Computed values

r2SCAN+rVV10 predicts that AgCl6HgNp in P312, trigonal has a Hg–Cl nearest-neighbor distance of 2.68 angstrom, an Ag–Cl nearest-neighbor distance of 2.72 angstrom and a Np–Cl nearest-neighbor distance of 2.74 angstrom.